Computed values

DFT (PBEsol) gives tetragonal magnesium zinc lead arsenide (MgZnPb₂As₄) [I-4, #82] a conventional cell volume of 442.0 Å³, a number of formula units Z of 2 and a volume per atom of 27.62 Å³.
DFT (PBE) gives monoclinic Li-Pd-Pb compound Li₈Pd₉Pb₃ [C2/m, #12] a unit cell volume of 714.8 Å³ and a number of atoms in the cell of 40.